Computed values

## ordered Cd0.75Zn0.25O (#65)
MACE-MPA-0 (machine-learned potential) results
cell volume V: 204.7 Å³
number of atoms in the cell: 16
volume per atom: 12.79 Å³

## Zn3Al (#187)
r2SCAN results
cell volume V: 59.68 Å³
number of atoms in the cell: 4

## CaTeF6 (C2/m)
r2SCAN results
cell volume V (16 atoms): 320.7 Å³

## AuAlS2 (#13)
HSE06 results
cell volume V (Z = 2): 150.6 Å³
volume per atom: 18.82 Å³

## CuPt-ordered In2SbAs (R3m)
PBEsol results
cell volume V (hexagonal axes): 377.0 Å³
number of atoms in the cell: 12
volume per atom: 31.42 Å³

## LuNi2B2C (#139)
r2SCANh results
cell volume V (12 atoms): 124.1 Å³

## K4Zn7Sn6Sb10 (#160)
HSE06 results
cell volume V (hexagonal axes): 2449 Å³
number of formula units Z: 3

## In3CrTe5 (P3m1)
r2SCAN+rVV10 results
cell volume V (Z = 1): 297.5 Å³

## Ca2ZnIn5 (#139)
r2SCAN results
cell volume V (Z = 2): 392.3 Å³

## Ba2PTaO6 (#123)
r2SCAN results
cell volume V (10 atoms): 136.4 Å³
volume per atom: 13.64 Å³

## HfPtPd2 (P4/mmm)
mBEEF results
cell volume V (4 atoms): 61.65 Å³
volume per atom: 15.41 Å³

## Ta4Nb4SiCN4 (#21)
PET-MAD-S 1.6 (machine-learned potential) results
cell volume V (28 atoms): 366.3 Å³